First-principles data

Ge₂IrO₆ [#136] (temperature: 300) was studied in r²SCAN, where its r2SCAN BTE 4ph share of heat-carrying phonon scattering at room temperature equals 2.4 %, its phonon mean free path at which the normalized cumulative κ_L reaches 0.5 (BTE with r2SCAN, T = 300 K) equals 81.0 nm and its relative increase in r²SCAN κ_lat at room temperature on removing phonon-isotope scattering equals 2.4 %.